DFT results

PuFeSi2 (#11) by r2SCAN -> ρ 9.08 g/cm³, energy relative to competing phases -15 meV/atom, E_coh 4.83 eV per atom, N(EF) 0.39 per eV per atom